Calculated properties

[r2SCAN+rVV10 with HSE06 band edges] cinnabar (HgS) (space group P3_221), Ni on the Hg site: transition level ε(+/0) measured from the VBM = 0.37 eV, transition level ε(+/0) measured down from the CBM = 1.84 eV, transition level ε(0/-) measured from the VBM = 1.69 eV, transition level ε(0/-) measured down from the CBM = 0.52 eV
[DFT-r2SCAN] amorphous Si3N4, interstitial Li, mean over sites (remark: the same calculation in HSE06 failed its lab check in oxides; a learned potential made the glass): transition level ε(+/0) measured from the VBM = 2.20 eV
[DD-RSH-CAM] 3C-SiC (space group F-43m), Ca on Si's site: transition level ε(2+/+) measured from the VBM = 0.36 eV, transition level ε(2+/+) measured down from the CBM = 2.10 eV, transition level ε(+/0) measured from the VBM = 0.99 eV, transition level ε(+/0) measured down from the CBM = 1.47 eV, transition level ε(0/-) measured from the VBM = 1.49 eV, transition level ε(0/-) measured down from the CBM = 0.96 eV
[DFT-HSE06] hexagonal BN, B-Mg pair (B_N–Mg_B) (remark: B_N–Mg_B(+3) may not be converged): transition level ε(3+/2+) measured from the VBM = 1.37 eV, transition level ε(3+/2+) measured down from the CBM = 4.18 eV
[r2SCAN+rVV10 with HSE06 band edges] HgCd2Se2S (space group Cmc2_1), Li on the Cd site: transition level ε(0/-) measured from the VBM = 0.04 eV, transition level ε(0/-) measured down from the CBM = 1.16 eV
[DD-RSH-CAM] ordered Mg0.75Zn0.25Te (space group P-43m), Te vacancy defect: transition level ε(2+/0) measured from the VBM = 1.81 eV, transition level ε(2+/0) measured down from the CBM = 1.66 eV, transition level ε(0/-) measured from the VBM = 2.89 eV, transition level ε(0/-) measured down from the CBM = 0.58 eV, transition level ε(-/2-) measured from the VBM = 3.00 eV, transition level ε(-/2-) measured down from the CBM = 0.48 eV
[r2SCAN with HSE06 band edges] Ca2TiSnSi2O10 (space group P-1), Al on the Ti site: transition level ε(0/-) measured from the VBM = 1.94 eV, transition level ε(0/-) measured down from the CBM = 3.10 eV
[DFT-HSE06] zinc-blende GaAs (space group F-43m), Be-H pair (Be_Ga–H_i) (remark: at or just beyond a band edge in HSE06): transition level ε(0/2-) measured from the VBM = 1.42 eV, transition level ε(0/2-) measured down from the CBM = -0.07 eV
[r2SCAN with HSE06 band edges] NaCuTiS3 (space group Pnma), Cu vacancy defect (remark: further charges may be stable): transition level ε(0/-) measured from the VBM = 0.34 eV, transition level ε(0/-) measured down from the CBM = 0.62 eV
[DFT-HSE06] MgZn3Se4 (space group P-43m), Al on Zn's site: transition level ε(+/0) measured from the VBM = 2.61 eV, transition level ε(+/0) measured down from the CBM = 0.03 eV
[DFT-r2SCAN] amorphous Al2SiO5, H on O's site, mean over sites (remark: the same calculation in HSE06 failed its lab check; a learned potential made the glass): transition level ε(+/0) measured from the VBM = 4.10 eV, transition level ε(0/-) measured from the VBM = 3.44 eV, transition level ε(+/-) measured from the VBM = 3.77 eV
[DFT-HSE06] ordered Mg0.125Cd0.875O (space group P3m1), vanadium on the Mg site: transition level ε(3+/2+) measured from the VBM = 1.09 eV, transition level ε(3+/2+) measured down from the CBM = 0.37 eV
[r2SCAN with HSE06 band edges] SrCu2GeSe4 (space group Ama2), Cu vacancy defect: transition level ε(0/-) measured from the VBM = 0.09 eV, transition level ε(0/-) measured down from the CBM = 1.61 eV
[DD-RSH-CAM] SbAs3Te6 (space group P21/m), Te vacancy, site 2e at 0.57 0.25 0.9 (remark: further charges may be stable): transition level ε(2+/0) measured from the VBM = 0.48 eV, transition level ε(2+/0) measured down from the CBM = 0.07 eV
[DFT-HSE06] Sr3Al2P4 (space group C2/c), interstitial Al: transition level ε(3+/2+) measured from the VBM = 1.24 eV, transition level ε(3+/2+) measured down from the CBM = 0.73 eV, transition level ε(2+/+) measured from the VBM = 1.28 eV, transition level ε(2+/+) measured down from the CBM = 0.69 eV, transition level ε(+/0) measured from the VBM = 1.58 eV, transition level ε(+/0) measured down from the CBM = 0.40 eV
[DD-RSH-CAM] BaAgScSe3 (space group P2_1/m), Se vacancy defect, 2e Wyckoff site, (x, y, z) = (0.73, 0.25, 0.95) (remark: further charges may be stable): transition level ε(2+/0) measured from the VBM = 0.59 eV, transition level ε(2+/0) measured down from the CBM = 1.16 eV